DFT results

| Formula | Symmetry | Method | Result | expt. |
|---|---|---|---|---|
| CaCuSeF | P4/nmm, No. 129 | r²SCAN | modulus of rigidity 34.3 GPa; Young modulus 89.1 GPa; Poisson's ratio 0.30; density ρ 5.13 g/cc; hydrostatic bulk modulus 73.5 GPa; universal anisotropy index (5G_V/G_R + K_V/K_R − 6) 0.38 | - |
| C₁₄H₉ClN₂ | P2₁, No. 4 | r2SCAN+rVV10 | modulus of rigidity 6.2 GPa; Young modulus 16.1 GPa; Poisson's ratio 0.30; density ρ 1.53 g/cc; hydrostatic bulk modulus 13.6 GPa; universal anisotropy index (5G_V/G_R + K_V/K_R − 6) 4.5 | - |
| CuAu-ordered CuAlSe₂ | - | r2SCAN+rVV10 | modulus of rigidity 18.4 GPa; Young modulus 46.1 GPa; Poisson's ratio 0.25; density ρ 4.85 g/cc; hydrostatic bulk modulus 23.4 GPa; universal anisotropy index (5G_V/G_R + K_V/K_R − 6) 3.1 | CuAlSe2 (chalcopyrite, I-42d): density 4.7 g/cm³, bulk modulus 84 GPa |
| Ca2LaAgF8 | I4/mmm | r2SCAN+rVV10 | modulus of rigidity 33 GPa; Young modulus 87 GPa | - |
| NiCu | Cm, No. 8 | r²SCAN | modulus of rigidity 69.6 GPa; Young modulus 186 GPa; Poisson's ratio 0.33; density ρ 9.28 g/cc; hydrostatic bulk modulus 188 GPa; universal anisotropy index (5G_V/G_R + K_V/K_R − 6) 0.39 | Cu0.5Ni0.5 (alloy, Fm-3m): Young's modulus 200 GPa (film, homogeneous annealed foil, (111) texture, in-plane, microtensile test) |
| IrTe₆Cl₃ | R-3c, No. 167 | r2SCAN+rVV10 | modulus of rigidity 8.2 GPa; Young modulus 22.2 GPa; Poisson's ratio 0.35; density ρ 6.06 g/cc; hydrostatic bulk modulus 24.9 GPa; universal anisotropy index (5G_V/G_R + K_V/K_R − 6) 9.5 | - |
| Hf₄CoNiAs₂ | Pm, No. 6 | r²SCAN | modulus of rigidity 91.7 GPa; Young modulus 230 GPa; Poisson's ratio 0.25; density ρ 11.9 g/cc; hydrostatic bulk modulus 155 GPa; universal anisotropy index (5G_V/G_R + K_V/K_R − 6) 0.34 | - |
| Nb₂Co | I4/mcm, No. 140 | r²SCAN | modulus of rigidity 67.0 GPa; Young modulus 182 GPa; Poisson's ratio 0.36; density ρ 8.80 g/cc; hydrostatic bulk modulus 210 GPa; universal anisotropy index (5G_V/G_R + K_V/K_R − 6) 0.59 | - |
| CuZn2AlTe4 | I-4 | r2SCAN+rVV10 | modulus of rigidity 26 GPa; Young modulus 68 GPa | - |
| Cd₂TiO₄ | P4₃22, No. 95 | r²SCAN | modulus of rigidity 42 GPa; Young modulus 114 GPa | - |
| In₄Se₅S | C2/m, No. 12 | r2SCAN+rVV10 | modulus of rigidity 26 GPa; Young modulus 65 GPa | - |
| Tl2RhIrS4 | R-3m | r2SCAN+rVV10 | modulus of rigidity 30 GPa; Young modulus 80 GPa | - |
| Y₂Au₂Si₃ | Cmcm, No. 63 | r²SCAN | modulus of rigidity 56.5 GPa; Young modulus 146 GPa; Poisson's ratio 0.29; density ρ 8.17 g/cc; hydrostatic bulk modulus 115 GPa; universal anisotropy index (5G_V/G_R + K_V/K_R − 6) 0.11 | - |
| La₂Pd₄CuSi₃ | P-4m2, No. 115 | r²SCAN | modulus of rigidity 34.5 GPa; Young modulus 94.8 GPa; Poisson's ratio 0.37; density ρ 7.70 g/cc; hydrostatic bulk modulus 126 GPa; universal anisotropy index (5G_V/G_R + K_V/K_R − 6) 1.1 | - |
| RbNaO | P4/nmm, No. 129 | r2SCAN+rVV10 | modulus of rigidity 20 GPa; Young modulus 51 GPa | - |
| Li₅Mn₆O₁₂ | P1, No. 1 | r²SCAN | modulus of rigidity 62 GPa; Young modulus 154 GPa | - |